K3Na2Sr3Nb4Mo4O24 (P4/mmm) by PBEsol+DMFT at 600 K, paramagnetic => correlation-induced mass enhancement calculated with DMFT 1.40, coefficient of the T-linear electronic heat capacity per formula unit in DMFT 35.7 mJ/(mol K²), maximum instantaneous local moment along a single axis (DMFT) 1.80 Bohr magnetons, largest long-time local moment (z component, paramagnetic DMFT) 0.60 Bohr magnetons, DMFT gap in the paramagnetic phase 0.0 eV
epsilon-TaN (P-62m) by PBEsol+DMFT at 600 K, paramagnetic => correlation-induced mass enhancement calculated with DMFT 1.05, coefficient of the T-linear electronic heat capacity per formula unit in DMFT 0.4 mJ/(mol K²), DMFT instantaneous local magnetic moment 1.587 Bohr magnetons, long-time local moment from DMFT 0.00 Bohr magnetons, DMFT gap in the paramagnetic phase 0.0 eV; vs lab value: band gap = 0 eV (ε, hexagonal, a metal, no gap)